First-principles data

PdWO4 (space group P-1) by r2SCAN+U -> magnetic moment 0.0 μB/atom
Y4Al2O9 (space group P21/c) by r2SCAN -> E(VB) − E(VB−1) 0.00 eV
YbAl2Se4 (space group Cccm) by HSE06 -> calculated smallest direct gap 2.88 eV, calculated band gap including spin-orbit coupling 2.28 eV
Ba2Pd6CuP (space group R-3m) by r2SCAN -> Vzz at the Ba nucleus -4.74 ×10²¹ V/m², (Vxx − Vyy)/Vzz at the Ba site 0.00, Ba NQCC (absolute value) 27.1 MHz, highest pure quadrupole resonance frequency of barium 13.5 MHz, Vzz at the Cu nucleus 6.64 ×10²¹ V/m², (Vxx − Vyy)/Vzz at the Cu site 0.00
DyPt2Ge2 (space group P4/nmm) by r2SCAN -> imaginary part of the dielectric constant due to interband transitions at 0.5 eV 48, imaginary part of the dielectric constant due to interband transitions at 0.75 eV 32, imaginary part of the dielectric constant due to interband transitions at 1 eV 27, imaginary part of the dielectric constant due to interband transitions at 1.25 eV 21, imaginary part of the dielectric constant due to interband transitions at 1.5 eV 18, imaginary part of the dielectric constant due to interband transitions at 2 eV 13
Y12MgCo5 (space group Immm), (1 0 1) surface by r2SCAN -> surface energy 1.1 J m-2
TaSe2 (space group R-3m), [1-100]–[11-20] shear strain: +2.25% by r2SCAN+D3(BJ) -> mean nearest-neighbor separation 2.584 Å, smallest first-neighbour distance of tantalum 2.584 Å, largest Ta–ligand distance in the first coordination shell 2.595 Å
InP(110)/Y3Al5O12(110) heterojunction by r2SCAN+rVV10 with HSE06 band edges -> valence band offset Ev(InP) − Ev(Y3Al5O12) 2.63 eV, conduction band offset Ec(InP) − Ec(Y3Al5O12) -2.23 eV
Bi2Te3-type In2Te3 (space group R-3m), holes by r2SCAN + SOC (remark: The undoped crystal's own electrons and holes change the coefficient by 10 μV/K or more up to 10²¹ per cm³ at 300 K, up to 10²¹ at 600 K and up to 10²¹ at 900 K, and the second set's often at heavier doping and lower temperature too. Those values hang on the overlap, and on giving electrons and holes the same relaxation time. r2SCAN can close a real gap. HSE06 gives these bands no gap) -> S at carrier concentration 1e+18 cm⁻³ and T = 600 K 5 μV/K, S at carrier concentration 1e+19 cm⁻³ and T = 600 K 5 μV/K, S at carrier concentration 1e+20 cm⁻³ and T = 600 K 5 μV/K
Cs6Sn2O7 (space group P21/c), (011) surface by r2SCAN -> surface energy 0.4 J m-2
rock-salt EuTe by r2SCAN+rVV10 -> ⟨q_Bader⟩(Eu) 1.40 e, ⟨q_Bader⟩(Te) -1.40 e
In7Te (space group Fm-3m) by r2SCAN -> mass density 6.91 g/cm³, energy above the convex hull of competing phases 96 meV per atom, DOS at the Fermi level 0.38 per eV per atom
Zr2Zn16Ga (space group R3m) by r2SCAN -> imaginary part of the dielectric constant due to interband transitions at 3 eV 33, imaginary part of the dielectric constant due to interband transitions at 5 eV 6.6
K2CdSnO4 (space group I-4) by r2SCAN+D3(BJ)-ATM -> ΔHf -1.6 eV/atom
K3Pm2YSe6 (space group C2/m) by r2SCAN+rVV10 -> Y–Se nearest-neighbor distance 2.89 Å, Pm–Se nearest-neighbor distance 2.95 Å, K–Se nearest-neighbor distance 3.27 Å
Nb5N6 (space group P63/mcm), single copper impurity atom by r2SCAN (remark: it replaces Nb) -> ΔH_sol at saturation 0.66 eV, volume change -1.1 Å³ per solute atom
Rb2SCl6 (space group Fm-3m), uniaxial strain ∥ [111]: +1% by r2SCAN -> energy relative to the unstrained structure 0.214 meV per atom, longitudinal stress in uniaxial tension (+) or compression (−) 0.249 GPa
MgI2 (space group P63mc) by HSE06+D3(BJ) -> calculated E_gap 4.2 eV
Ag3VF8 (space group C222) by r2SCAN -> average Bader volume of Ag 21.3 Å3, average Bader volume of V 6.0 Å3, average Bader volume of F 15.2 Å3
Hf3Ti2W (space group Cmmm) by r2SCAN-L (remark: doubtful: the cell and its end members may not have kept one structure) -> formation energy referenced to the Cmmm phases of Ti5W and Hf5W 39.50 meV per atom
TiSi2-type RuAl2, (1 0 0) surface, 8.2 Å thick layer by SCAN (remark: doubtful: it includes the strain energy of another functional's geometry) -> surface energy 2.6 J m-2
double perovskite Ba2CaTeO6, T = 300 K by r2SCAN -> wavenumber below which modes carry 50% of the heat in a polycrystal with 100 nm grains 87 1/cm, wavenumber below which modes carry 90% of the heat in a polycrystal with 100 nm grains 283 1/cm
NaLa2TaO6 (space group P21/c), +2.4% biaxial strain in the (100) plane, other dimensions held by r2SCAN -> harmonic mean of the directional hole effective masses 3.212 mₑ, energy relative to the unstrained structure 11.62 meV per atom, average in-plane stress (tensile positive) 5.566 GPa
CdS (space group P42/mnm) by PBEsol (remark: doubtful) -> VRH Poisson's ratio 0.410 [experiment: CdS (hexagonal, P63mc): Poisson's ratio 0.38 (polycrystal, 293 K)]